Simulation summary

| formula | symmetry | case | theory | remark | result | observed |
|---|---|---|---|---|---|---|
| CuAlTe2 | I-42d | -2.4% uniaxial strain along [110] | DFT-PBE | - | computed energy gap 1.03 eV | unstrained CuAlTe2 (I-42d): band gap 2.06 eV |
| tetragonal AuGaSeTe | #99 | - | PET-OMat-S (machine-learned potential) | - | lowest optical-branch frequency at the BZ center (negative for an imaginary mode) 18.00 1/cm | - |
| CaBe2Ge2-type SrPd2Sb2 | - | - | r²SCAN, from the optical spectrum | - | intraband plasma energy ħω_p 4.07 eV | - |
| B2 W0.5Mo0.5 | - | - | PBEsol+SOC | - | N(E) within ~0.2 eV of EF 0.511 states/eV per atom; avg. Fermi velocity vF 6.300 10⁵ m/s | - |
| tetragonal Ga2AlAs3 | #119 | +2.25% uniaxial strain along [100] | DFT-PBE | - | effective mass of electrons 0.06 m0 | - |
| orthorhombic ZnBeGe2N4 | #38 | - | r²SCANh | - | computed direct gap Eg^dir 3.01 eV; calculated density 5.60 g cm⁻³ | - |
| fluorite-type SrCl2 | - | - | DFT-PBEsol | - | lowest optical-branch frequency at the BZ center (negative for an imaginary mode) 143.9 1/cm; orientation-averaged phonon thermal conductivity at room temperature 2.902 W/m-K; average κL at room temperature (isotopically pure) 2.925 W/m-K | thermal conductivity 2.2074 W/(m K) (ceramic, 299.01 K, hot pressed with 3 vol% TiO2, corrected for TiO2 and radiation, radial heat flow) |
| monoclinic K3Cu4Se4 | #12 | wavelength: 633, thickness: 10 | r²SCAN, for the best-conducting or the mean polarisation | - | ħω_p of the lowest plasmon (most conductive polarisation or polarisation average) 1.54 eV | - |
| triclinic Li3MgTaO5 | #2 | - | DFT-HSE06 | - | computed direct gap Eg^dir 6.38 eV | - |
| monoclinic Rb2AgAuSe2 | #10 | - | DFT-r2SCAN | - | calculated density 5.43 g cm⁻³; cohesive energy 2.97 eV/atom | - |
| orthorhombic MgMnAl | #74 | - | DFT-r2SCAN | - | heat of formation -0.12 eV/atom | - |
| zinc-blende BP | #216 | +0.75% biaxial strain in the (110) plane | GFN1-xTB (tight binding) | doubtful | effective mass of electrons 0.52 m0 | unstrained BP (zincblende, F-43m): electron mass 0.67 m_e (300 K) |
| tetragonal K3U4O13 | #139 | - | DFT-r2SCAN | - | heat of formation -3.03 eV/atom | - |
| Ge2MoCl7 | P3 | - | r²SCAN+D4 | - | maximum on-site magnetic moment 1.71 μB; Js 0.00 T; energy change from FM to the most stable non-FM ordering -111 meV per magnetic atom | - |
| trigonal GaBNP | #156 | - | DFT-PBEsol | - | bulk modulus 167 GPa | - |
| orthorhombic Mo3CP | #63 | - | DFT-r2SCAN | - | heat of formation -0.25 eV/atom | - |